crystal & symmetry & functional & remark & result \\
\hline
LaMgNi$_2$Ga$_2$ intermetallic & C2/m, #12 & HSE12s & - & cell volume V 218.0 Å³; number of atoms in the cell 12 \\
Ba$_3$Sr$_3$Mg$_2$ intermetallic & C2/m, #12 & PET-MAD-S 1.6 (machine-learned potential) & - & conventional cell volume 806.8 Å³; number of formula units Z 2 \\
Au2GeO3 & Cc & MACE-MPA-0 (machine-learned potential) & doubtful: it relaxed to a cell whose proportions differ from the given one's by over 8% & cell volume (Z = 4) 393.2 Å³ \\
RbKH$_2$In$_2$B$_2$P$_4$O$_{18}$ & P1, #1 & SevenNet-l3i5 (machine-learned potential) & - & unit cell volume 384.4 Å³; number of formula units Z 1 \\
AgICl$_6$ & Fm$\bar{3}$m, #225 & SevenNet-0 (machine-learned potential) & - & conventional cell volume 1132 Å³; number of atoms in the cell 32; volume per atom 35.36 Å³ \\
AsP$_3$ & R3, #146 & r2SCAN & - & unit cell volume (hexagonal axes) 248.8 Å³; number of atoms in the cell 12 \\
Al$_8$AsP$_3$Sb$_4$ & C2, #5 & r2SCAN & - & volume of the conventional unit cell 797.1 Å³; number of formula units Z 2 \\
Cs$_4$LiMn$_3$Br$_{12}$ (cesium lithium manganese bromide) & Im$\bar{3}$m, #229 & r²SCAN+U+rVV10 & - & volume of the conventional unit cell 1221 Å³; number of formula units Z 2 \\
Mg$_4$IrCu intermetallic & I422, #97 & AM05 & - & unit cell volume (12 atoms) 214.4 Å³ \\
magnesium indium selenide & C2/m, #12 & r²SCAN+rVV10 & - & volume of the conventional unit cell (42 atoms) 1148 Å³ \\
CsCl-type RuSc & - & LDA & - & unit cell volume (Z = 1) 31.02 Å³ \\
Mg6TiO8 & C2 & HSE06 & - & unit-cell volume (Z = 6) 888.3 Å³ \\
B2 titanium aluminide & Pm$\bar{3}$m, #221 & EAM (force field) & - & volume of the conventional unit cell (Z = 1) 35.90 Å³ \\
cobalt sulphate & Pnma, #62 & r²SCAN+U & - & conventional cell volume (Z = 4) 274.3 Å³ \\
Y$_4$GaGe$_3$ (yttrium gallium germanide) & Pmm2, #25 & r2SCAN & - & cell volume V 183.8 Å³; number of formula units Z 1 \\
TbNiSn intermetallic & Pnma, #62 & r2SCAN & - & unit cell volume (Z = 4) 243.5 Å³ \\
Li$_2$Co$_3$O$_6$ (lithium cobalt oxide) & Cc, #9 & r²SCAN+U & - & volume of the conventional unit cell 389.4 Å³; number of formula units Z 4 \\
Cr$_2$Au$_3$Cu intermetallic & P4/mmm, #123 & PET-OMat-S (machine-learned potential) & not the ground state & unit-cell volume 97.01 Å³; number of formula units Z 1; volume per atom 16.17 Å³ \\
ordered CdS$_{0.2}$Se$_{0.8}$ & R3m, #160 & LDA & - & volume of the conventional unit cell (hexagonal axes) 802.7 Å³; number of atoms in the cell 30 \\
BaCoSi2O6 & C2/c & r²SCAN+U & - & volume of the conventional unit cell (Z = 4) 495.2 Å³; volume per atom 12.38 Å³ \\
NdCuMnSn$_2$ intermetallic & P4/nmm, #129 & PBE & - & unit cell volume (10 atoms) 219.4 Å³ \\
CdZn$_4$SSe$_4$ & R3m, #160 & Stillinger-Weber (force field) & - & unit cell volume (hexagonal axes) 693.6 Å³; number of atoms in the cell 30 \\
BAl$_3$N$_2$As$_2$ & Cm, #8 & HSE06 & - & unit cell volume (16 atoms) 222.3 Å³; volume per atom 13.89 Å³ \\
KAlSiO$_4$ & I$\bar{4}$, #82 & r2SCAN & - & cell volume V (Z = 2) 215.5 Å³ \\